At the r²SCAN, from the optical spectrum level, Hf6N15Sc8Zn (No. 160) shows an ωp,intra of 4.39 eV.

According to r²SCAN, from the optical spectrum, NbNiO6Sr2 (No. 87) has an ωp,intra of 1.78 eV.

At the r²SCAN, from the optical spectrum level, GeTe2 (P-3m1) (wavelength: 1240, thickness: 10) shows an ωp,intra of 8.26 eV.